First-principles data

We ran r2SCAN meta-GGA on Y$_{2}$Cu$_{3}$AuAl$_{4}$ (P$\bar{4}$m2, tetragonal) and found that its states at Fermi level with spin-orbit coupling is 0.43 per eV per atom.